First-principles data

Q: What does r2SCAN+rVV10 give for PdRhTe2 (P-3m1)?
A: The unit cell volume is 170.0 Å³ and the number of atoms in the cell is 8.

Task: estimate the r2SCAN+rVV10 result for Sr<sub>2</sub>SnTe<sub>3</sub> (Pmn2<sub>1</sub>, #31).
Answer: unit cell volume 428.2 Å³, number of formula units Z 2 and volume per atom 35.68 Å³

Q: What does r2SCAN give for AgAu2Sc3O6 (C2/m)?
A: The unit cell volume (24 atoms) is 331.0 Å³.

Task: estimate the r2SCANh result for Li<sub>2</sub>VO<sub>3</sub> (C2/m, #12).
Answer: unit cell volume 202.6 Å³ and number of atoms in the cell 24

Task: estimate the r2SCAN-L result for Mg<sub>2</sub>PbSe<sub>3</sub> (C2/m, #12).
Answer: unit cell volume 279.3 Å³, number of formula units Z 2 and volume per atom 23.27 Å³

Task: estimate the r2SCAN result for Y<sub>2</sub>NiSi (Amm2, #38).
Answer: unit cell volume 171.0 Å³ and number of formula units Z 2

Task: estimate the r2SCAN result for BeSiSb<sub>2</sub> (I-42d, #122).
Answer: unit cell volume (Z = 4) 393.4 Å³

Task: estimate the r2SCAN+rVV10 result for molybdenum trioxide (Pm, #6).
Answer: unit cell volume 213.6 Å³, number of formula units Z 4 and volume per atom 13.35 Å³

Q: What does r2SCAN give for ordered Sr<sub>0.25</sub>Ca<sub>0.75</sub>O (Pm-3m, #221)?
A: The unit cell volume is 117.6 Å³, the number of atoms in the cell is 8 and the volume per atom is 14.70 Å³.

Q: What does PBE give for strontium disilicide (P-3m1, #164)?
A: The unit cell volume (Z = 1) is 71.04 Å³ and the volume per atom is 23.68 Å³.

Task: estimate the LDA result for B1 vanadium carbide.
Answer: unit cell volume 68.36 Å³ and number of formula units Z 4

Task: estimate the PET-OMat-S (machine-learned potential) result for C<sub>2</sub>Si<sub>3</sub> (Cm, #8).
Answer: unit cell volume (Z = 4) 238.5 Å³

Q: What does PBEsol give for Li3InAg2At6 (P31m)?
A: The unit cell volume is 465.8 Å³ and the number of formula units Z is 1.

Q: What does r2SCAN+rVV10 give for C<sub>9</sub>H<sub>11</sub>NO<sub>6</sub>S (P-1, #2)?
A: The unit cell volume is 501.8 Å³ and the number of formula units Z is 2.

Q: What does GFN1-xTB (tight binding) give for ordered Sn<sub>0.125</sub>Ge<sub>0.875</sub> (P3m1, #156)?
A: The unit cell volume is 201.8 Å³ and the number of atoms in the cell is 8.

Task: estimate the r2SCAN result for CoNi<sub>2</sub>Ge<sub>2</sub> (C2/c, #15).
Answer: unit cell volume (40 atoms) 496.8 Å³

Q: What does LDA give for h-BN (P63/mmc)?
A: The unit cell volume (4 atoms) is 35.14 Å³.

Task: estimate the rev-vdW-DF2 result for Ga<sub>2</sub>AsCl (P-6m2, #187).
Answer: unit cell volume (8 atoms) 245.1 Å³

Task: estimate the r2SCAN+rVV10 result for K<sub>5</sub>AuO<sub>2</sub>I<sub>2</sub> (Pbam, #55).
Answer: unit cell volume (Z = 2) 542.2 Å³ and volume per atom 27.11 Å³

Task: estimate the SevenNet-l3i5 (machine-learned potential) result for InAl<sub>3</sub>P<sub>3</sub>As (Pmm2, #25).
Answer: unit cell volume 182.7 Å³, number of formula units Z 1 and volume per atom 22.84 Å³

Q: What does PBEsol give for Rb₂MnH₄ (I4/mmm) (remark: not the ground state)?
A: The unit cell volume (14 atoms) is 232.2 Å³ and the volume per atom is 16.58 Å³.

Task: estimate the r2SCAN+rVV10 result for BiNi2Se2 (P63/mmc).
Answer: unit cell volume 190.6 Å³ and number of formula units Z 2

Q: What does PBEsol give for cadmium silicon phosphide (I-42d, #122)?
A: The unit cell volume is 334.5 Å³ and the number of formula units Z is 4.

Task: estimate the r2SCAN result for CsZnCl3 (R3m).
Answer: unit cell volume (hexagonal axes) 451.5 Å³ and number of formula units Z 3